Simulation summary

AM05 gives ZrTaFeAl3 [R3m, no. 160] a cell volume V (hexagonal axes, 18 atoms) of 278.1 Å³.
PBE gives Y2ScAlO6 [P-6m2, no. 187] a cell volume V of 128.6 Å³ and a number of atoms in the cell of 10.